triclinic Tl(H2S)(SH) [P-1, no. 2] was studied in r²SCAN+rVV10, where its stiffness matrix element C11 equals 18.8 GPa, its stiffness matrix element C12 equals 6.3 GPa, its stiffness matrix element C13 equals 12.4 GPa, its stiffness matrix element C22 equals 13.7 GPa, its stiffness matrix element C23 equals 6.4 GPa and its stiffness matrix element C33 equals 17.4 GPa.